{"formula": "C4S4F6", "sg": "#2", "xc": "r2SCAN+D4", "density [g/cm³]": 2.14}
{"formula": "BaPb6Ti7O21", "sg": "#99", "xc": "r2SCAN+rVV10", "density [g/cm³]": 7.75, "energy above competing phases [meV/atom]": 6, "cohesive energy [eV/atom]": 6.01}
{"formula": "Na2CoO3", "sg": "#36", "xc": "r²SCAN", "density [g/cm³]": 3.03, "energy above competing phases [meV/atom]": 17, "cohesive energy [eV/atom]": 4.02}
{"formula": "Co3Si", "sg": "#225", "xc": "r²SCAN", "density [g/cm³]": 7.99, "energy above competing phases [meV/atom]": -1, "cohesive energy [eV/atom]": 4.95, "states at Fermi level [per eV per atom]": 0.70}
{"formula": "BaHgSn", "sg": "#194", "xc": "r²SCAN", "density [g/cm³]": 7.38, "energy above competing phases [meV/atom]": -28, "cohesive energy [eV/atom]": 2.62, "states at Fermi level [per eV per atom]": 0.07}
{"formula": "diyttrium trichloride", "sg": "#12", "xc": "r2SCAN+rVV10", "density [g/cm³]": 3.69, "energy above competing phases [meV/atom]": -61, "cohesive energy [eV/atom]": 4.76}
{"formula": "LaTe2S", "sg": "#63", "xc": "optB86b-vdW", "density [g/cm³]": 6.22, "energy above competing phases [meV/atom]": -12, "states at Fermi level [per eV per atom]": 0.18}
{"formula": "titanite-type CaAlTaO5", "xc": "GGA-PBE", "density [g/cm³]": 5.24, "energy above competing phases [meV/atom]": -9, "cohesive energy [eV/atom]": 6.67}
{"formula": "KLiO", "sg": "#64", "xc": "r2SCAN+U", "density [g/cm³]": 2.36}
{"formula": "RhBi2", "sg": "#140", "experimental value": "RhBi2 (arsenopyrite, P21/c): density 11.79 g/cm³ (298 K)", "xc": "GGA-PBE", "density [g/cm³]": 12.13, "energy above competing phases [meV/atom]": 91, "cohesive energy [eV/atom]": 3.69, "states at Fermi level [per eV per atom]": 0.66}
{"formula": "Sb2O3", "sg": "P42/m", "experimental value": "Sb2O3 (phase not stated): density 5.7 g/cm³ (powder, relative density of pigment), cohesive energy 4.14 eV per atom (heats of formation)", "xc": "GGA-PBE", "density [g/cm³]": 5.93, "cohesive energy [eV/atom]": 4.10}
{"formula": "LiMnRhAs", "sg": "#216", "xc": "r²SCAN", "density [g/cm³]": 7.25, "cohesive energy [eV/atom]": 3.77, "states at Fermi level [per eV per atom]": 0.36}
{"formula": "KBaBe3P3", "sg": "P4/nmm", "xc": "r2SCAN+rVV10", "density [g/cm³]": 3.34, "cohesive energy [eV/atom]": 3.92}
{"formula": "LiRuAl2", "sg": "#225", "xc": "GGA-PBEsol", "density [g/cm³]": 5.033, "mean distance to the nearest neighbour [Å]": 2.589, "lattice constant a [Å]": 5.979, "mean distance from the Al site to its 8 nearest neighbours [Å]": 2.589}
{"formula": "VRe3Ni2", "sg": "#6", "case": "spin-paired calculation", "xc": "r²SCAN", "density [g/cm³]": 15.40, "cohesive energy [eV/atom]": 6.15, "states at Fermi level [per eV per atom]": 0.89}
{"formula": "ScCoGa", "sg": "#62", "xc": "GGA-PBE", "density [g/cm³]": 6.17, "energy above competing phases [meV/atom]": 9, "cohesive energy [eV/atom]": 4.43, "states at Fermi level [per eV per atom]": 0.75}